{"formula": "CrLi2O2F", "sg": "P-3m1", "xc": "r²SCAN+U", "crystal density [g cm⁻³]": 3.79, "energy relative to competing phases [meV per atom]": 3}
{"formula": "Al2CoRu", "sg": "Fm-3m", "xc": "PET-OMat-S (machine-learned potential)", "lowest optical-branch frequency at the BZ center (negative for an imaginary mode) [cm-1]": 209.3}
{"formula": "wurtzite zinc telluride(11-20)", "case": "thickness t = 12.8 Å", "xc": "DFT-PBE", "remark": "doubtful: it includes the strain energy of another functional's geometry", "E_surf [J m⁻²]": 0.19, "measured": "ZnTe (F-43m): surface energy 0.56 J/m² ((110) face, fracture energy, fracture experiments)"}
{"formula": "HgGeSe2", "case": "two-dimensional (2D) nanosheet, bilayer, 180° twist, Se on top of Hg", "xc": "DFT (LDA)", "near-Fermi-level density of states (DOS, window half-width ≈ 0.2 eV) [states/eV per atom]": 0.160}
{"formula": "Ta6SiC2", "sg": "I4/mcm", "xc": "DFT (r2SCAN)", "net spin moment [μB/atom]": 0.00}
{"formula": "Ru2LaSi2", "sg": "I4/mmm", "xc": "DFT (r2SCAN)", "electrical resistivity at 300 K [micro-ohm cm]": 16.7}
{"formula": "CoTiGe", "sg": "Pnma", "xc": "DFT (r2SCAN)", "crystal density [g cm⁻³]": 7.25, "E_coh [eV/atom]": 5.00, "density of states at the Fermi level [per eV per atom]": 0.49}
{"formula": "AlBeRe2Si2", "sg": "P4mm", "xc": "DFT (r2SCAN)", "remark": "the magnetic order is undecided", "min(E_non-FM) − EFM [meV per magnetic atom]": 1}